HfWZr2Si4 (space group No. 6)
functional: LDA
unit cell volume (8 atoms): 127.5 Å³
volume per atom: 15.94 Å³

layered alpha-AlLiO2
functional: PBE
unit cell volume (hexagonal axes, 12 atoms): 98.65 Å³

In2La2BaSe7 (space group No. 55)
functional: RPBE
unit cell volume: 710.2 Å³
number of formula units Z: 2

Ni3Ge (space group P63/mmc)
functional: r²SCAN
unit cell volume (Z = 2): 88.24 Å³

Cd5Mg2Te7 (space group No. 160)
functional: PBEsol
unit cell volume (hexagonal axes): 1427 Å³
number of atoms in the cell: 42
volume per atom: 33.99 Å³

α-YSF (space group No. 129)
functional: r²SCAN
unit cell volume (6 atoms): 97.32 Å³

Mn3Zn3GeAs2 (space group Amm2)
functional: r²SCAN
unit cell volume (18 atoms): 302.0 Å³

Cu2NpGe2 (space group No. 139)
functional: r²SCAN
unit cell volume (10 atoms): 171.7 Å³

Zn2HgMgS4 (space group No. 160)
functional: r²SCAN+D4
unit cell volume (hexagonal axes): 518.5 Å³
number of formula units Z: 3

HfPbO3 (space group No. 38)
functional: MACE-MPA-0 (machine-learned potential)
unit cell volume: 146.2 Å³
number of formula units Z: 2

Al5CuPt (space group No. 8)
functional: SevenNet-l3i5 (machine-learned potential)
unit cell volume (14 atoms): 214.0 Å³
volume per atom: 15.29 Å³

C11H12O4 (space group P-1)
functional: r²SCAN+rVV10
unit cell volume: 468.2 Å³
number of atoms in the cell: 54

MoTi (space group No. 65)
functional: PBE
unit cell volume: 63.77 Å³
number of atoms in the cell: 4
volume per atom: 15.94 Å³

CaCrF5 (space group C2/c)
functional: SevenNet-0+D3(BJ) (machine-learned potential)
unit cell volume (Z = 4): 409.9 Å³
volume per atom: 14.64 Å³

ZrIn3Sc3Se8 (space group No. 166)
functional: PBEsol
unit cell volume (hexagonal axes): 1138 Å³
number of atoms in the cell: 45
volume per atom: 25.29 Å³

Hf7Zn6N14 (space group No. 143)
functional: r²SCAN
unit cell volume (27 atoms): 337.2 Å³